- Na2H2Cl3F (Pm): HSE06 enthalpy of mixing ΔH_mix from the Pnnm end members NaHF2 and NaHCl2 14.77 meV atom⁻¹